Simulation summary

Calculations on AlHfPt₅ [P4/mmm, #123] with DFT-r2SCAN yield an energy above hull of 16 meV/atom, a cohesive energy of 6.51 eV/atom, a states at Fermi level of 0.29 per eV per atom, an unenhanced Sommerfeld coefficient of 4.76 mJ/(mol K²), a density of 17.37 g/cm³ and a formation energy with spin-orbit coupling of -0.990 eV/atom.

With r2SCAN+rVV10, we obtain for K₂PaPuSe₄ [P2/m, #10] an energy above hull of 16 meV/atom, a cohesive energy of 4.61 eV/atom, a states at Fermi level of 0.61 per eV per atom, an unenhanced Sommerfeld coefficient of 11.44 mJ/(mol K²), a density of 6.05 g/cm³ and a formation energy with spin-orbit coupling of -1.692 eV/atom.

With DFT-r2SCAN, we obtain for Mo₄Nb₃Ta₂ [P3̄m1, #164] an energy above hull of 0.0 meV/atom, a cohesive energy of 6.57 eV/atom, a states at Fermi level of 0.63 per eV per atom, an unenhanced Sommerfeld coefficient of 13.32 mJ/(mol K²), a density of 11.26 g/cm³ and a formation energy with spin-orbit coupling of -0.158 eV/atom.

With DFT-r2SCAN, we obtain for Ge₂HfNbSb₂ [P4mm, #99] an energy above hull of 1 meV/atom, a cohesive energy of 4.72 eV/atom, a states at Fermi level of 0.27 per eV per atom, an unenhanced Sommerfeld coefficient of 3.84 mJ/(mol K²), a density of 9.18 g/cm³ and a formation energy with spin-orbit coupling of -0.446 eV/atom.

Calculations on BaGaCr2O8 [P-3] with r2SCAN+U yield an energy above hull of 93 meV/atom, a states at Fermi level of 0.38 per eV per atom, an unenhanced Sommerfeld coefficient of 10.8 mJ/(mol K²) and a density of 4.30 g/cm³.

Calculations on LaMgPdSn₂ [I4̄m2, #119] with DFT-r2SCAN yield an energy above hull of 23 meV/atom, a cohesive energy of 3.98 eV/atom, a states at Fermi level of 0.26 per eV per atom, an unenhanced Sommerfeld coefficient of 3.10 mJ/(mol K²), a density of 6.98 g/cm³ and a formation energy with spin-orbit coupling of -0.724 eV/atom.

With DFT-r2SCAN, we obtain for CdF₆LiZn [P4₂nm, #102] an energy above hull of 46 meV/atom, a cohesive energy of 3.40 eV/atom, a states at Fermi level of 0.26 per eV per atom, an unenhanced Sommerfeld coefficient of 5.49 mJ/(mol K²) and a density of 4.59 g/cm³.

With DFT-r2SCAN, we obtain for Ca2MgCu4Ge3 [P-4m2] an energy above hull of 52 meV/atom, a cohesive energy of 3.66 eV/atom, a states at Fermi level of 0.39 per eV per atom, an unenhanced Sommerfeld coefficient of 9.3 mJ/(mol K²) and a density of 5.42 g/cm³.

With DFT-r2SCAN, we obtain for Au₃Ni₄ [I4/mmm, #139] an energy above hull of 103 meV/atom, a cohesive energy of 4.02 eV/atom, a states at Fermi level of 0.75 per eV per atom, an unenhanced Sommerfeld coefficient of 12.32 mJ/(mol K²), a density of 14.41 g/cm³ and a formation energy with spin-orbit coupling of 0.090 eV/atom.

With DFT-r2SCAN, we obtain for Ge₃LaNi [I4mm, #107] an energy above hull of 12 meV/atom, a cohesive energy of 4.68 eV/atom, a states at Fermi level of 0.22 per eV per atom, an unenhanced Sommerfeld coefficient of 2.60 mJ/(mol K²) and a density of 7.34 g/cm³.

Calculations on Au₄In₂Sr₃Zn₂ [P3̄m1, #164] with DFT-r2SCAN yield an energy above hull of 76 meV/atom, a cohesive energy of 3.02 eV/atom, a states at Fermi level of 0.48 per eV per atom, an unenhanced Sommerfeld coefficient of 12.4 mJ/(mol K²), a density of 8.22 g/cm³ and a formation energy with spin-orbit coupling of -0.593 eV/atom.

Calculations on AlBaCa₂ [P4/mmm, #123] with DFT-r2SCAN yield an energy above hull of 85 meV/atom, a cohesive energy of 2.52 eV/atom, a states at Fermi level of 0.67 per eV per atom, an unenhanced Sommerfeld coefficient of 6.36 mJ/(mol K²) and a density of 2.63 g/cm³.

Calculations on AsHf₃P₂ [P6₃/mmc, #194] with DFT-r2SCAN yield an energy above hull of 53 meV/atom, a cohesive energy of 6.12 eV/atom, a states at Fermi level of 0.40 per eV per atom, an unenhanced Sommerfeld coefficient of 5.64 mJ/(mol K²), a density of 10.09 g/cm³ and a formation energy with spin-orbit coupling of -1.324 eV/atom.

Calculations on ScPSe3 [R-3] with r2SCAN+rVV10 yield an energy above hull of 105 meV/atom, a cohesive energy of 4.09 eV/atom, a states at Fermi level of 0.40 per eV per atom, an unenhanced Sommerfeld coefficient of 4.70 mJ/(mol K²) and a density of 4.37 g/cm³.

Calculations on AuGa₄La₂Rh₃ [P4̄m2, #115] with DFT-r2SCAN yield an energy above hull of 62 meV/atom, a cohesive energy of 4.70 eV/atom, a states at Fermi level of 0.81 per eV per atom, an unenhanced Sommerfeld coefficient of 19.1 mJ/(mol K²), a density of 9.15 g/cm³ and a formation energy with spin-orbit coupling of -0.811 eV/atom.

With DFT-r2SCAN, we obtain for Al₉Fe₃Sc₂ [C2/c, #15] an energy above hull of 59 meV/atom, a cohesive energy of 4.24 eV/atom, a states at Fermi level of 0.46 per eV per atom, an unenhanced Sommerfeld coefficient of 15.1 mJ/(mol K²) and a density of 3.89 g/cm³.

Calculations on BCLa₂Si [P2₁/m, #11] with DFT-r2SCAN yield an energy above hull of 67 meV/atom, a cohesive energy of 5.83 eV/atom, a states at Fermi level of 0.55 per eV per atom, an unenhanced Sommerfeld coefficient of 6.45 mJ/(mol K²) and a density of 5.49 g/cm³.

Calculations on TiNi2Cu [I4/mmm] with DFT-r2SCAN yield an energy above hull of 9 meV/atom, a cohesive energy of 4.81 eV/atom, a states at Fermi level of 0.43 per eV per atom, an unenhanced Sommerfeld coefficient of 4.04 mJ/(mol K²) and a density of 8.07 g/cm³.

With DFT-r2SCAN, we obtain for Cu₃IrY₃ [C2/m, #12] an energy above hull of 81 meV/atom, a cohesive energy of 4.84 eV/atom, a states at Fermi level of 0.59 per eV per atom, an unenhanced Sommerfeld coefficient of 9.73 mJ/(mol K²), a density of 7.59 g/cm³ and a formation energy with spin-orbit coupling of -0.380 eV/atom.

With r2SCAN+rVV10, we obtain for HgSe [P6₃/m, #176] an energy above hull of 121 meV/atom, a cohesive energy of 1.86 eV/atom, a states at Fermi level of 0.008 per eV per atom, an unenhanced Sommerfeld coefficient of 0.038 mJ/(mol K²), a density of 6.71 g/cm³ and a formation energy with spin-orbit coupling of -0.145 eV/atom. As measured, HgSe (F-43m) has a cohesive energy of 1.82 eV per atom (298 K) and a formation enthalpy of -10.35 kcal/mol (298 K). As measured, HgSe (tiemannite, F-43m) has a density of 8.24 g/cm³ (calculated from X-ray cell).

Calculations on Ba₄Ga₅ [P6₃/mmc, #194] with DFT-r2SCAN yield an energy above hull of 41 meV/atom, a cohesive energy of 2.96 eV/atom, a states at Fermi level of 0.49 per eV per atom, an unenhanced Sommerfeld coefficient of 10.35 mJ/(mol K²) and a density of 5.43 g/cm³.

With DFT-r2SCAN, we obtain for Pd₄Zn [Fdd2, #43] an energy above hull of 67 meV/atom, a cohesive energy of 3.80 eV/atom, a states at Fermi level of 1.03 per eV per atom, an unenhanced Sommerfeld coefficient of 12.15 mJ/(mol K²) and a density of 11.02 g/cm³.

With DFT-r2SCAN, we obtain for Al₆Dy₂PtSi₄ [R3̄m, #166] (remark: 4f levels left out) an energy above hull of 0.0 meV/atom, a states at Fermi level of 0.21 per eV per atom, an unenhanced Sommerfeld coefficient of 6.5 mJ/(mol K²), a density of 5.24 g/cm³ and a formation energy with spin-orbit coupling of -0.575 eV/atom.

With DFT-r2SCAN, we obtain for Al₂NbZr₃ [P3̄m1, #164] an energy above hull of 28 meV/atom, a cohesive energy of 5.49 eV/atom, a states at Fermi level of 0.71 per eV per atom, an unenhanced Sommerfeld coefficient of 9.96 mJ/(mol K²) and a density of 5.92 g/cm³.

Calculations on S₄Ti₃ [Cmmm, #65] with DFT-r2SCAN yield an energy above hull of 75 meV/atom, a cohesive energy of 5.28 eV/atom, a states at Fermi level of 0.58 per eV per atom, an unenhanced Sommerfeld coefficient of 9.66 mJ/(mol K²) and a density of 3.77 g/cm³. As measured, S4Ti3 (R-3m) has a density of 3.82 g/cm³ (X-ray density, X-ray powder diffraction).

Calculations on Ba₈In₂Pd [C2/m, #12] with DFT-r2SCAN yield an energy above hull of 42 meV/atom, a cohesive energy of 2.63 eV/atom, a states at Fermi level of 0.42 per eV per atom, an unenhanced Sommerfeld coefficient of 10.8 mJ/(mol K²) and a density of 4.87 g/cm³.

Calculations on Fe₉ScTa₂ [R3̄m, #166] with DFT-r2SCAN yield an energy above hull of 29 meV/atom, a cohesive energy of 5.22 eV/atom, a states at Fermi level of 0.47 per eV per atom, an unenhanced Sommerfeld coefficient of 13.2 mJ/(mol K²), a density of 9.34 g/cm³ and a formation energy with spin-orbit coupling of -0.062 eV/atom.

With DFT-r2SCAN, we obtain for Pd₉ScTi₂ [P4/mmm, #123] an energy above hull of 0.0 meV/atom, a cohesive energy of 4.93 eV/atom, a states at Fermi level of 0.16 per eV per atom, an unenhanced Sommerfeld coefficient of 4.6 mJ/(mol K²) and a density of 10.1 g/cm³.

Calculations on AsCeNpO [P2₁, #4] with r2SCAN+rVV10 yield an energy above hull of 163 meV/atom, a cohesive energy of 5.90 eV/atom, a states at Fermi level of 0.67 per eV per atom, an unenhanced Sommerfeld coefficient of 6.28 mJ/(mol K²), a density of 8.11 g/cm³ and a formation energy with spin-orbit coupling of -2.077 eV/atom.

With r2SCAN+rVV10, we obtain for S₄UZr [C2/m, #12] an energy above hull of 76 meV/atom, a cohesive energy of 5.77 eV/atom, a states at Fermi level of 0.33 per eV per atom, an unenhanced Sommerfeld coefficient of 4.62 mJ/(mol K²), a density of 5.02 g/cm³ and a formation energy with spin-orbit coupling of -1.727 eV/atom.

With r2SCAN+rVV10, we obtain for AsBaPd₂ [I4₁/amd, #141] an energy above hull of 134 meV/atom, a cohesive energy of 4.29 eV/atom, a states at Fermi level of 0.29 per eV per atom, an unenhanced Sommerfeld coefficient of 2.72 mJ/(mol K²) and a density of 6.54 g/cm³.

With DFT-r2SCAN, we obtain for Ca₃Rh [P6₃/m, #176] an energy above hull of 26 meV/atom, a cohesive energy of 3.20 eV/atom, a states at Fermi level of 0.41 per eV per atom, an unenhanced Sommerfeld coefficient of 3.84 mJ/(mol K²) and a density of 3.08 g/cm³.